Calculated properties

Ag3PdF8 (R-3m) by r2SCAN → mean field temperature 226 K, Curie Weiss temperature 134 K, magnon bandwidth 1660 meV
V2HfF8 (C2/m) by r2SCAN+U → mean field temperature 119 K, Curie Weiss temperature -145 K, magnon bandwidth 17 meV, fastest magnon speed 5.4 km/s, slowest magnon speed 0.95 km/s
Ni6VTi (P-6m2) by r2SCAN → mean field temperature 136 K, Curie Weiss temperature 136 K, magnon bandwidth 108 meV
WLi5Br8 (Cmmm) by r2SCAN+U → mean field temperature 2.9 K, Curie Weiss temperature -3.1 K
W2Cr3Mn3O16 (P1) by r2SCAN+U → mean field temperature 159 K, Curie Weiss temperature 115 K
SnV6Sb (Amm2) by r2SCAN → mean field temperature 605 K, Curie Weiss temperature -898 K
VAgP2S6 (P2/c) by r2SCAN → mean field temperature 397 K, Curie Weiss temperature -389 K, magnon bandwidth 116 meV, fastest magnon speed 52 km/s, slowest magnon speed 3.6 km/s
CoRb2O3 (Cmce) by r2SCAN → mean field temperature 1040 K, Curie Weiss temperature -1040 K, magnon bandwidth 119 meV, fastest magnon speed 53 km/s, slowest magnon speed 4.9 km/s